Computed values

[r2SCAN+U+rVV10] VHI4 [C2/c]: mean net atomic charge of V from Bader analysis = 1.42 e, mean net atomic charge of H from Bader analysis = 0.11 e, mean net atomic charge of I from Bader analysis = -0.38 e